Simulation summary

Compound & Symmetry & Theory & Result \\
\hline
In2GaP2As & Cm, monoclinic & r2SCAN & unit cell volume 295.7 Å³; number of formula units Z 2; volume per atom 24.64 Å³ \\
TiSi & Cmmm & LDA & unit cell volume (4 atoms) 55.17 Å³ \\
AgCuI2 & I-42d, tetragonal & r²SCAN+rVV10 & unit cell volume 485.8 Å³; number of atoms in the cell 16; volume per atom 30.36 Å³ \\
Cd2Sn2SeTe3 & R3m, rhombohedral & rev-vdW-DF2 & unit cell volume (hexagonal axes) 712.5 Å³; number of formula units Z 3 \\
YNb2O5N & P1, triclinic & HSE06 & unit cell volume 438.8 Å³; number of formula units Z 4 \\
Ru9Al & P-6m2, hexagonal & SevenNet-0 (machine-learned potential) & unit cell volume 140.1 Å³; number of atoms in the cell 10; volume per atom 14.01 Å³ \\
CoAu3Sn4 & P-3m1 & MACE-MPA-0 (machine-learned potential) & unit cell volume (8 atoms) 174.6 Å³ \\
WZn3As4 & I-42m, tetragonal & r²SCAN+rVV10 & unit cell volume (Z = 2) 358.9 Å³ \\